Computed values

* Zr5Sb3O (space group P6_3/mcm, No. 193), (11-22) face: r2SCAN WF 3.74 eV
* La2IrAgZn (space group P2_1/m, No. 11), (001) face, LaAgZn-terminated, with Ir beneath: r2SCAN WF 2.88 eV
* Ti6Ga2N (space group P-3m1, No. 164), (10-10) face: r2SCAN WF 4.24 eV
* HfZrIr (space group Fmmm, No. 69), (010) face: r2SCAN WF 3.59 eV
* CdSnSb2 (space group I-42d), (001) surface, ending in CdSn over 2 Sb: r2SCAN+rVV10 WF 4.38 eV
* SrY2S3 (space group P-3m1, No. 164), (11-20) face, 5.9 Å thick film: r2SCAN+SOC WF 2.27 eV
* Fe5Ga3 (space group Cmmm, No. 65), (110) face, FeGa-terminated, with 2 Fe beneath: r2SCAN WF 4.11 eV
* Fe2MoAl (space group Fm-3m), (111) surface, ending in half a plane of Al over Fe: r2SCAN WF 4.25 eV